Calculated properties

MgHg2Cd2Te5 (space group I-4m2), gap: HSE06, wavelength: 193, period: 100, width: 30, height: 150 by an index that was given by hand (remark: with an index that was given by hand) → polarization contrast ratio of the wire grid at a wavelength of 193 nm 19.1 dB, wire-grid pass-axis transmission (193 nm) 28 %, index of refraction of the film at 193 nm 1.56, thin-film extinction coefficient (k) at λ = 193 nm 1.86